Within r2SCAN+rVV10, PtI3 (C2/c) is found to have an energy above hull (E_hull) of 0.0 meV atom⁻¹, an E_coh of 2.80 eV atom⁻¹, a crystallographic density Dx of 7.21 g/cm^3 and a SOC-corrected formation energy of -0.156 eV atom⁻¹. Experimentally, it has a density of 7.414 g/cm³. Experimentally, Pt2I6 (phase not stated) has a formation enthalpy of -168 kJ/mol, or -0.218 eV/atom. P63/mmc Ti2GaC(0001) on P-4m2 Ga2AsP(100) [zincblende (110)] was studied in r2SCAN+rVV10 (remark: this method failed a lab check: work of separation), where its work of separation equals 3.34 J m⁻². amorphous Se-S-As (29 at.% S and 22 at.% As, balance Se) was studied in r2SCAN+rVV10 (remark: a learned potential made the glass; its conductivities tend to be high), where its Cahill-Pohl minimum thermal conductivity at 300 K equals 0.25 W/(m K), its Cahill-Pohl minimum thermal conductivity at high temperature equals 0.26 W/(m K), its longitudinal sound speed cL equals 2.14 km s⁻¹ and its transverse acoustic velocity equals 1.11 km s⁻¹. Within r²SCAN, V3B4 (No. 71) (-1% uniaxial strain along [100]) is found to have a lowest zone-centre optic mode frequency (negative when imaginary) of 252.1 1/cm. SnPtScLi (No. 216) was studied in GGA-PBEsol, where its average electron effective mass equals 1.66 m_e. a TiTe2(0001)/MnF2(100) stack was studied in r2SCAN+rVV10 (remark: this method failed a lab check: work of separation), where its work of separation equals 0.28 J m⁻². ZrSiC2 (No. 186) was studied in GGA-PBEsol, where its atomic volume equals 13.2 Å^3/atom. Na2YBiSe4 (P2/m) was studied in GGA-PBEsol, where its E_f equals -1.22 eV atom⁻¹. ZnNiZrO4 (P4122) was studied in r2SCAN+U, where its atomic volume equals 11.6 Å^3/atom. Within HSEsol, AlInIr2Ti2Mg2 (No. 115) (-0.5% biaxial strain in the (001) plane) is found to have a computed minimum direct energy gap of 1.513 eV and a median ħω of optical transitions of 3.216 eV. Within r2SCAN+U, Ni3MoO4(TeO3)2 (P212121) is found to have a Bader volume averaged over Ni sites of 9.1 Å^3, a Bader volume averaged over Mo sites of 10.5 Å^3, a Bader volume averaged over Te sites of 21.1 Å^3 and a Bader volume averaged over O sites of 14.2 Å^3. Ga3NiLa2 (No. 8) was studied in r²SCAN, where its first-neighbor distance r(Ni–Ga) equals 2.49 Å, its minimum Ga–Ga interatomic distance equals 2.69 Å and its first-neighbor distance r(La–Ga) equals 3.07 Å. ReSm3O8 (No. 14) was studied in r2SCAN shifted to the HSE06 gap, where its zero-frequency electronic refractive index equals 2.33, its high-frequency dielectric constant ε∞ equals 5.42, its index of refraction at 589 nm equals 2.46, its birefringence in the long-wavelength limit equals 0.045, its double refraction for 589 nm light equals 0.055 and its constringence equals 11. Within LDA, C5FeS5 (No. 15) is found to have an average electron effective mass of 3.31 m_e. Within r2SCAN+rVV10 with HSE06 band edges, an AlInAs2(100) [zincblende (110)]/GaAs(110) junction (remark: not checked against measurements) is found to have a band offset VBM(AlInAs2) − VBM(GaAs) of -0.14 eV and a band offset CBM(AlInAs2) − CBM(GaAs) of -0.05 eV. Within r²SCAN, PdTi6Sb (No. 200) is found to have a computed energy gap including spin-orbit interaction of 0.00 eV. Ni2MgLa2 (No. 127) was studied in r²SCAN, where its Bader partial charge averaged over La sites equals 1.11 e, its Bader partial charge averaged over Mg sites equals 0.72 e and its Bader partial charge averaged over Ni sites equals -1.47 e. NbKRb2OF5 (No. 107) was studied in r²SCAN, where its depth of the other spin channel's band edge below the valence band maximum equals 4.52 eV and its absolute difference between majority- and minority-spin CBM energies equals 0.09 eV. Within r²SCAN, PuBaKO4 (No. 107) is found to have an effective mass of conduction electrons within the a–b plane of 5.6 m_e. zincblende technetium mononitride was studied in HSE06+D3, where its E_f equals 0.15 eV atom⁻¹. Within r²SCAN, PtRhY2 (No. 123) is found to have a principal EFG component Vzz at the Y site of -0.53 ×10²¹ V/m², a ηQ(Y) of 0.00 and a ηQ(Rh) of 0.00. a SiSe2(110)/Sr3P4(110) stack was studied in r2SCAN+rVV10, where its work of separation equals 0.405 J m⁻², its d_min (film–substrate) equals 3.23 Å and its potential step due to the interface dipole equals 0.322 eV. Within r2SCAN+rVV10, Na3CrTi2Te6 (C2/m) is found to have an E_f of -0.89 eV atom⁻¹. CrZnF6 (No. 148) was studied in r2SCAN+U, where its average electron effective mass equals 15.00 m_e. Within HSE, Pt on Si's site next to interstitial F in diamond cubic Si (Fd-3m) (remark: at or just beyond a band edge in HSE06) is found to have a double acceptor level (-2/-1) above Ev of 1.24 eV and a double acceptor level (-2/-1) below Ec of -0.10 eV. Within r²SCAN, MnY6Si2S14 (No. 143) is found to have a 1D u_rms(Y) at 298 K of 0.088 Å, a 1D u_rms(Mn) at 298 K of 0.099 Å, a 1D u_rms(Si) at 298 K of 0.079 Å and a 1D u_rms(S) at 298 K of 0.087 Å. CoCaBH (No. 129) was studied in r²SCAN, where its E_f equals -0.44 eV atom⁻¹. Electrons in Cu3P (P63cm) was studied in r2SCAN with spin–orbit coupling (remark: The undoped crystal's own electrons and holes change the coefficient by 10 μV/K or more up to 10²⁰ per cm³ at 300 K, up to 10²¹ at 600 K and up to 10²¹ at 900 K, and the second set's often at heavier doping and lower temperature too. Those values, of which some even have their sign reversed, hang on the overlap, and on giving electrons and holes the same relaxation time. r2SCAN can close a real gap), where its S (600 K, doping 1e+18 cm⁻³) equals 41 μV K⁻¹, its S (600 K, doping 1e+19 cm⁻³) equals 41 μV K⁻¹, its S (600 K, doping 1e+20 cm⁻³) equals 36 μV K⁻¹ and its S (600 K, doping 1e+21 cm⁻³) equals -45 μV K⁻¹. Within r2SCAN+U, SrPuP2O8 (No. 12) is found to have a saturation magnetisation μ_0M_s of 0.27 T. Electrons in the conduction band of TaSr3NaO6 (No. 167) was studied in r2SCAN with spin–orbit coupling, where its S (900 K, doping 1e+18 cm⁻³) equals -748 μV K⁻¹, its S (900 K, doping 1e+19 cm⁻³) equals -550 μV K⁻¹, its S (900 K, doping 1e+20 cm⁻³) equals -352 μV K⁻¹ and its S (900 K, doping 1e+21 cm⁻³) equals -154 μV K⁻¹. Bi2GaHf6 (No. 189) was studied in r²SCAN, where its high-energy cut-off of the phonon spectrum equals 36 meV. ZnHg2Mg2Se5 (No. 119) was studied in HSE, where its computed minimum direct energy gap equals 1.331 eV.